{"formula": "BaCu2O4 (barium copper oxide)", "sg": "I41/a, no. 88", "case": "at 600 K", "xc": "r2SCAN meta-GGA", "κ_lat [W/(m K)]": 3.8, "lattice thermal conductivity κ_pure of isotopically pure material [W/(m K)]": 3.8, "phonon thermal conductivity κph in grains of size 100 nm [W/(m K)]": 3.0, "lattice heat diffusivity [mm²/s]": 1.3, "isochoric heat capacity per unit volume [MJ/(m³ K)]": 2.91, "specific-heat-weighted anharmonic phonon linewidth in percent of frequency": 3.6}
{"formula": "MoTaNb2C2 (molybdenum tantalum niobium carbide)", "sg": "P3m1, no. 156", "xc": "WC", "remark": "doubtful: it includes the strain energy of another functional's geometry", "formation enthalpy [eV/atom]": -0.50}
{"formula": "KIn2CrCl6 (potassium indium chromium chloride)", "sg": "P21/c, no. 14", "xc": "r2SCAN+U+rVV10", "formation enthalpy [eV/atom]": -1.39}
{"formula": "intermetallic SrAu9Zn3", "sg": "C2/m, no. 12", "xc": "r2SCAN, with independent particles", "extinction coefficient κ of the film at a wavelength of 365 nm": 2.15, "film refractive index at 365 nm": 1.44}